Computed values

We ran MACE-MPA-0 (machine-learned potential) on TlIn (R-3m) and found that its unit cell volume (hexagonal axes) is 175.9 Å³ and its number of atoms in the cell is 6.

When PbAu2Mg (P63/mmc) is calculated with DFT (r2SCAN), the cell volume is 172.3 Å³, the number of formula units Z is 2 and the volume per atom is 21.54 Å³.

When BaS (P63/mmc) is calculated with PBE+D3, the conventional cell volume (Z = 2) is 131.7 Å³.

When Y3ScS6 (Cm) is calculated with PET-OMAD-S+D3(BJ) (machine-learned potential), the volume of the conventional unit cell is 441.1 Å³, the number of atoms in the cell is 20 and the volume per atom is 22.06 Å³.

When GaInNa2Se4 (I-4) is calculated with hybrid DFT (HSE06), the unit-cell volume is 459.3 Å³ and the number of atoms in the cell is 16.

We ran WC on Al4Si2SeS (C2) and found that its cell volume (16 atoms) is 358.6 Å³ and its volume per atom is 22.41 Å³.

When Al4In2P3As3 (P3m1) is calculated with DFT-PBEsol, the cell volume is 278.8 Å³ and the number of atoms in the cell is 12.

We ran DFT-PBEsol on L12 Ni3Fe (Pm-3m) and found that its unit cell volume is 42.44 Å³ and its number of atoms in the cell is 4.

We ran DFT (r2SCAN) on dolomite CaMgC2O6 (R-3) and found that its volume of the unit cell (hexagonal axes) is 319.5 Å³ and its number of atoms in the cell is 30.

We ran PBE+U on CoKAsO4 (R-3) and found that its volume of the unit cell (hexagonal axes, 42 atoms) is 656.5 Å³.

When Sc2BiLaO6 (P-3m1) is calculated with DFT-PBEsol, the cell volume V is 146.4 Å³, the number of formula units Z is 1 and the volume per atom is 14.64 Å³.

When LaHO2 (P21/m) is calculated with DFT-PBEsol, the unit cell volume (Z = 2) is 104.3 Å³.